Calculated properties

| Crystal | Space group | Case | measured | Theory | Remark | Result |
|---|---|---|---|---|---|---|
| ZrVGe | P4/nmm | - | - | DFT (r2SCAN) | - | Zr 4d PDOS at EF (states/eV/Zr atom) 0.48; V 3d PDOS at EF (states/eV/V atom) 0.72; Ge 4s PDOS at EF (states/eV/Ge atom) 0.003; Ge 4p PDOS at EF (states/eV/Ge atom) 0.050 |
| GaAl(BO3)2 | R-3 | electrons in the conduction band | - | r2SCAN with spin–orbit coupling | - | Seebeck coefficient at 600 K and a carrier concentration of 1e+18 cm⁻³ -612 μV/K; Seebeck coefficient at 600 K and a carrier concentration of 1e+19 cm⁻³ -414 μV/K; Seebeck coefficient at 600 K and a carrier concentration of 1e+20 cm⁻³ -222 μV/K; Seebeck coefficient at 600 K and a carrier concentration of 1e+21 cm⁻³ -69 μV/K |
| NiRh2Ir2 | Immm | - | - | DFT (r2SCAN) | - | reflectivity for light of wavelength 450 nm 75 %; reflectivity for light of wavelength 550 nm 78 %; reflectivity for light of wavelength 633 nm 78 %; reflectivity for light of wavelength 650 nm 78 % |
| Mg2ZrZn3 | P4/mmm | - | - | DFT (r2SCAN) | - | density of states at the Fermi energy 0.35 per eV per atom |
| CrCoAs2 | Pmn21 | - | - | hybrid DFT (HSE06) | - | calculated band gap 0.00 eV |
| IrCu6 | Fmmm | - | - | DFT (r2SCAN) | - | formation energy from the elements 0.10 eV/atom |
| UGe3 | Pm-3m | - | band gap 0 eV (a metal, no gap) | PBEsol+SOC | - | calculated band gap 0.00 eV |
| LiCo2IO6 | R3 | - | - | SevenNet-0 (machine-learned potential) | doubtful: it relaxed to a cell whose proportions differ from the given one's by over 8% | bulk modulus B 77 GPa |